crystal	symmetry	method	result
Cr3(P2O7)2	P-1	r²SCAN+U	electrons per atom (filled shells, Cr 3d) 4.1; band centre from the valence band top (filled shells, Cr 3d) -3.31 eV; electrons per atom (filled shells, P 3p) 1.0; band centre from the valence band top (filled shells, P 3p) -7.61 eV; electrons per atom (filled shells, O 2p) 4.9; band centre from the valence band top (filled shells, O 2p) -5.44 eV
AuGaMn	P-6m2	r2SCAN	electrons per atom (filled shells, Ga 4p) 2.7; band centre from the Fermi level (filled shells, Ga 4p) -3.73 eV
Cd2Cl4F3Rb3	Imm2	r²SCAN+rVV10	electrons per atom (filled shells, Rb 4p) 6.0; band centre from the valence band top (filled shells, Rb 4p) -8.29 eV; electrons per atom (filled shells, Cd 4d) 10; band centre from the valence band top (filled shells, Cd 4d) -5.89 eV; electrons per atom (filled shells, Cl 3p) 5.7; band centre from the valence band top (filled shells, Cl 3p) -1.01 eV
Co4Ni4Rh	I4/mmm	r2SCAN	electrons per atom (filled shells, Co 3d) 7.7; band centre from the Fermi level (filled shells, Co 3d) -2.86 eV; electrons per atom (filled shells, Ni 3d) 8.8; band centre from the Fermi level (filled shells, Ni 3d) -2.27 eV; electrons per atom (filled shells, Rh 4d) 8.4; band centre from the Fermi level (filled shells, Rh 4d) -3.28 eV
Ni7O12Y	Im-3	r²SCAN+U	electrons per atom (filled shells, Y 4d) 1.1; band centre from the Fermi level (filled shells, Y 4d) -3.67 eV; electrons per atom (filled shells, Ni 3d) 8.0; band centre from the Fermi level (filled shells, Ni 3d) -3.98 eV; electrons per atom (filled shells, O 2p) 5.0; band centre from the Fermi level (filled shells, O 2p) -3.66 eV
C13H10F2N2O3	P-1	r²SCAN+rVV10	electrons per atom (filled shells, N 2p) 3.9; band centre from the valence band top (filled shells, N 2p) -4.42 eV; electrons per atom (filled shells, F 2p) 5.3; band centre from the valence band top (filled shells, F 2p) -5.44 eV
Cl6HfHg3Se2	P2_1/c	r²SCAN+rVV10	electrons per atom (filled shells, Hg 5d) 9.9; band centre from the valence band top (filled shells, Hg 5d) -5.46 eV; electrons per atom (filled shells, Hf 5d) 2.4; electrons per atom (filled shells, Se 4p) 4.6; band centre from the valence band top (filled shells, Se 4p) -1.81 eV; electrons per atom (filled shells, Cl 3p) 5.5
BiHO5S	P2_1/c	r2SCAN	electrons per atom (filled shells, S 3p) 1.2; band centre from the valence band top (filled shells, S 3p) -6.23 eV; electrons per atom (filled shells, O 2p) 4.9; band centre from the valence band top (filled shells, O 2p) -3.04 eV